Calculated properties

inverse spinel Mn₂FeO₄ (Imma) by DFT (r2SCAN) → magnetic moment 4.00 μB/formula unit
orthorhombic Ce₂Cu₂Cd (Immm) by DFT (r2SCAN) (remark: another spin order may be lower) → magnetic moment 1.99 μB/formula unit
BaFe2As4O14 (C2/c) by DFT-PBEsol (remark: not the ground state) → magnetic moment 10.00 μB/formula unit
monoclinic Ag₂Ga₂Te₃Se (C2) by HSEsol → magnetic moment 0.00 μB/formula unit